Simulation summary

Within r2SCAN+rVV10 shifted to the HSE06 gap, Rb₂ErInI₆ [No. 148] (remark: 4f levels left out) is found to have a direct absorption edge (α = 1 μm⁻¹) of 3.24 eV, a calculated energy difference ΔE (absorption onset minus band gap) of 0.01 eV, a direct absorption edge (α = 10 μm⁻¹) of 3.48 eV, a direct absorption coefficient at 589 nm of 0.00 per μm and an ideal solar cell efficiency η (thickness L = 0.5 μm, direct absorption) of 2.6 %.
Electron transport in OsPS [No. 14] was studied in r2SCAN + spin-orbit coupling (remark: The undoped crystal's own electrons and holes change the coefficient by 10 μV/K or more up to 10¹⁹ per cm³ at 900 K, and the second set's often at heavier doping and lower temperature too. Those values hang on the gap, and on giving electrons and holes the same relaxation time. r2SCAN usually makes a gap too narrow. HSE06 gives these bands a gap of 1.56 eV), where its maximum power factor per unit relaxation time (PF/τ) for Seebeck magnitudes ≥ 100 μV/K at 300 K equals 8.4 ×10¹⁰ W/(m K² s).
HfZr₁₄Nb [No. 38] was studied in r2SCAN meta-GGA, where its EFG Vzz (Hf) equals 11.4 ×10²¹ V/m², its Hf-site field-gradient asymmetry parameter equals 0.42, its unsigned quadrupole coupling constant (QCC) of Hf equals 926 MHz, its highest Hf NQR frequency equals 195 MHz, its EFG Vzz (Nb) equals 4.03 ×10²¹ V/m² and its Nb-site field-gradient asymmetry parameter equals 0.04.
Mg_Y in YSc₅N₆ [No. 12] was studied in HSE06 hybrid DFT, where its (−/0) CTL above the VBM equals 0.00 eV and its (−/0) CTL below the CBM equals 0.95 eV.